Calculations on CdMgAl3GaO8 [R3m] with SevenNet-0 (machine-learned potential) yield a unit cell volume (hexagonal axes, 42 atoms) of 443.6 Å³.

Calculations on ordered Ga$_{1.5}$Al$_{0.5}$O$_3$ [#8] with PBE+D3 yield a cell volume of 210.1 Å³ and a number of atoms in the cell of 20.

With r2SCANh, we obtain for Ti$_2$AlN [#194] a cell volume V of 103.5 Å³ and a number of atoms in the cell of 8.

With r²SCAN, we obtain for Hf$_2$Ir$_5$Si$_3$ [#36] a volume of the conventional unit cell of 598.4 Å³ and a number of formula units Z of 4.

Calculations on Pd2Si [P-62m] with BEEF-vdW yield a unit cell volume (Z = 3) of 131.8 Å³.

With r²SCAN, we obtain for monoclinic Cu$_2$SiS$_3$ [#9] a unit-cell volume of 417.4 Å³ and a number of formula units Z of 4.

Calculations on Mg$_5$Zn$_2$O$_7$ [#139] with PBEsol yield a volume of the conventional unit cell (28 atoms) of 264.9 Å³.

Calculations on BaBi$_2$Sb$_2$O$_9$ [#139] with r²SCAN yield a unit cell volume (Z = 2) of 382.2 Å³.